Within DFT-r2SCAN, Co3Ge2 in Cmcm is found to have a free-carrier plasma frequency of 2.71 eV, an RMS Fermi velocity of 2.69 ×10⁵ m/s, a ρ0λ product of 19.7 ×10⁻¹⁶ Ω m², a min. plasma freq. of 2.03 eV, a highest plasma frequency ωp in any direction of 3.04 eV and a product of bulk resistivity and mean free path (ρ0λ) along the optimal axis of 15.8 ×10⁻¹⁶ Ω m².